Calculated properties

Q: What does r2SCAN+rVV10 give for GaS (C2/m)?
A: The energy above the convex hull is 36 meV per atom, the atomisation energy per atom is 3.79 eV atom⁻¹ and the volumetric mass density is 3.88 g/cm^3.
In the lab, GaS (hexagonal, P63/mmc) shows a density of 3.8 g/cm³ (298 K).

Q: What does r2SCAN meta-GGA give for monoclinic LaAuO3 (P21/m)?
A: The energy above the convex hull is 26 meV per atom, the atomisation energy per atom is 5.24 eV atom⁻¹, the volumetric mass density is 8.09 g/cm^3 and the formation enthalpy with spin-orbit coupling is -2.084 eV atom⁻¹.

Q: What does r2SCAN+rVV10 give for triclinic C17H11Cl6NO4 (P-1)?
A: The energy above the convex hull is 298 meV per atom, the atomisation energy per atom is 4.86 eV atom⁻¹ and the volumetric mass density is 1.74 g/cm^3.

Q: What does r2SCAN+rVV10 give for monoclinic C10H10Cl2CoN2O2 (C2/c)?
A: The energy above the convex hull is 202 meV per atom, the atomisation energy per atom is 4.89 eV atom⁻¹ and the volumetric mass density is 1.83 g/cm^3.